Simulation summary

* BaCl8Na2Np (P2/m): HSE06 hybrid DFT computed Eg^dir 2.61 eV
* O2Se2SnSr2 (C2/m): HSE06 hybrid DFT computed Eg^dir 2.87 eV, computed band gap with SOC 2.72 eV, computed smallest same-k valence-to-conduction gap with SOC 2.86 eV